Q: What does r2SCAN+rVV10 give for GaLa3Cl3 (Pm-3m, #221)?
A: The mean atomic volume is 30 A^3/atom.

Q: What does DD-r2SCANH with spin-orbit coupling give for Sc2Sr3O5Te (P4/mmm, #123)?
A: The calculated bandgap energy is 3.9 eV.

Task: estimate the r2SCAN result for alpha-ZrNI (Pmmn, #59).
Answer: formation energy -1.6 eV atom⁻¹

Q: What does r2SCAN give for Rb2ZnTiO4 (Cc)?
A: The net magnetic moment μ is 0.0 μB/atom.